First-principles data

NaNiIO6 (space group P312)
functional: r2SCAN meta-GGA
longitudinal piezoelectric e constant maximised over direction: 0.26 C/m2
longitudinal piezoelectric d constant maximised over direction: 1.8 pC/N
maximum piezoelectric strain constant in shear: 3.5 pC/N
magnitude of the piezoelectric charge constant under hydrostatic pressure: 0.0 pC/N
highest longitudinal piezoelectric coefficient g: 18.7 mV m/N
(k_t²)_max: 0.3 %

Sr2Pd4P3 (space group I-4m2)
functional: r2SCAN meta-GGA
intensity reflection coefficient at 450 nm: 35 %
intensity reflection coefficient at 550 nm: 40 %
intensity reflection coefficient at 633 nm: 49 %
intensity reflection coefficient at 650 nm: 49 %

Y8CP3S3 (space group R-3m)
functional: r2SCAN meta-GGA
real relative permittivity (n² − k²) at 633 nm: 3.1
ε_2 at 633 nm: 2.7

DyCdGa (space group P-62m)
functional: r2SCAN meta-GGA
CIELAB lightness L*: 79
a* coordinate in CIELAB color space: 0.00
color parameter b*: -3
chroma C*: 3

BaIn3Al (space group I4mm)
functional: r2SCAN meta-GGA
Al NQCC (absolute value): 1.76 MHz
maximum aluminum nuclear quadrupole resonance (NQR) frequency: 0.527 MHz

beta-K2Te2 (space group P63/mmc), hole transport
functional: r2SCAN + SOC
remark: The undoped crystal's own electrons and holes change the coefficient by 10 μV/K or more up to 10¹⁹ per cm³ at 900 K, and the second set's often at heavier doping and lower temperature too. Those values hang on the gap, and on giving electrons and holes the same relaxation time. r2SCAN usually makes a gap too narrow. HSE06 gives these bands a gap of 1.19 eV
largest ratio of power factor to scattering time at 300 K: 2.7 ×10¹⁰ W/(m K² s)

Ca3Mg2In (space group P4/mmm)
functional: r2SCAN meta-GGA
ħω_p (intraband, unscreened): 5.00 eV
lowest principal unscreened plasma frequency: 4.46 eV
lowest plasmon energy ħω_pl: 10.01 eV
negative of the ratio of the real to the imaginary part of the permittivity at 633 nm: 0.55
solar absorptance α_s (opaque): 32 %
light transmittance τ_v of a 10 nm layer: 37 %

FeCo3 (space group P4/mmm)
functional: r2SCAN meta-GGA
theoretical density: 8.63 g/cm^3
energy relative to competing phases: 14 meV per atom
atomization energy per atom: 4.81 eV/atom
DOS at the Fermi level: 0.72 per eV per atom

ScCuSn (space group P63mc)
functional: r2SCAN meta-GGA
real relative permittivity (n² − k²) at 633 nm: 3.9
ε_2 at 633 nm: 34

Y2Co3ZnGe4 (space group P-4m2)
functional: r2SCAN meta-GGA
resistivity–mean free path product along the worst axis: 51.7 ×10⁻¹⁶ Ω m²

stillwellite-type BaBPO5
functional: r2SCAN shifted to the HSE06 gap
direct absorption onset at α = 1 μm⁻¹: 8.39 eV
calculated absorption onset relative to the band gap: 0.86 eV
direct absorption onset at α = 10 μm⁻¹: 8.78 eV
absorption coefficient at 589 nm from direct transitions: 0.00 per μm
photovoltaic efficiency limit of a 0.5 μm film from direct optical transitions: 0.0 %

hexagonal GaN, Be_Ga-Be_Ga pair
functional: HSE06 hybrid DFT
total magnetic moment in charge state -1: 1 Bohr magnetons
total magnetic moment in charge state -2: 0 Bohr magnetons